First-principles data

BiNbO4 (Pmn21) by GGA-PBEsol => unit cell volume (Z = 2) 166.5 Å³, volume per atom 13.88 Å³
ordered Hf0.5Ti0.5Te (P-62m) by r²SCAN+rVV10+SOC => unit cell volume 266.6 Å³, number of atoms in the cell 12
rock-salt ThP by r²SCAN => unit cell volume 202.0 Å³, number of formula units Z 4, volume per atom 25.25 Å³
Be2TeS (P2/m) by HSE06+D3 => unit cell volume 156.5 Å³, number of formula units Z 2
VCu2 (P6/mmm) by r²SCAN => unit cell volume 35.78 Å³, number of formula units Z 1
GdHg (Pm-3m) by GGA-PBE => unit cell volume 53.46 Å³, number of atoms in the cell 2
InGaS3 (R3c) by GGA-PBEsol => unit cell volume (hexagonal axes, Z = 6) 597.0 Å³
Cd2Hg2Se3Te (Pm) by GGA-PBEsol => unit cell volume 239.2 Å³, number of formula units Z 1
Pb3SeTe2 (C2/m) by PET-OMat-S (machine-learned potential) => unit cell volume (24 atoms) 805.2 Å³, volume per atom 33.55 Å³
AgGa5 (I4/mcm) by HSE06 => unit cell volume 449.3 Å³, number of formula units Z 4
NpSe (Fm-3m) by PET-OMat-S (machine-learned potential) => unit cell volume (8 atoms) 196.1 Å³, volume per atom 24.51 Å³
RbK2ReO4 (I-4) by GGA-PBEsol => unit cell volume (16 atoms) 307.0 Å³, volume per atom 19.19 Å³
Pt3Rh (Cmmm) by GGA-PBEsol => unit cell volume (Z = 2) 117.1 Å³, volume per atom 14.64 Å³
cubic perovskite SrFeO3 (Pm-3m) by MS2 => unit cell volume 55.44 Å³, number of formula units Z 1
SiGe (Cm) by GGA-PBEsol => unit cell volume 343.1 Å³, number of formula units Z 8
Mg3HgZn3S7 (R3m) by PET-OMat-S (machine-learned potential) => unit cell volume (hexagonal axes, 42 atoms) 938.7 Å³
Cs2CuMnBr6 (P4/nmm) by r²SCAN+U+rVV10 => unit cell volume 599.2 Å³, number of formula units Z 2, volume per atom 29.96 Å³
Y3Pt2AuIn3 (P-62m) by PBEsol+U => unit cell volume (Z = 1) 192.2 Å³, volume per atom 21.35 Å³
SmScGe (I4/mmm) by MACE-MPA-0 (machine-learned potential) => unit cell volume (Z = 4) 291.0 Å³
Rb2YCuCl6 (Fm-3m) by PET-OMat-S (machine-learned potential) => unit cell volume (40 atoms) 1124 Å³
2H-AgGaO2 (P63/mmc) by LDA => unit cell volume 92.41 Å³, number of formula units Z 2, volume per atom 11.55 Å³
ZrTa5Pd2Zn4 (I4/mmm) by GGA-PBEsol => unit cell volume (Z = 2) 388.5 Å³
Y2Ni2Ge (Immm) by PET-OMat-S (machine-learned potential) => unit cell volume 184.1 Å³, number of atoms in the cell 10
Ga3AlSb2P2 (Cmm2) by PET-OMAD-S (machine-learned potential) => unit cell volume 385.9 Å³, number of formula units Z 2, volume per atom 24.12 Å³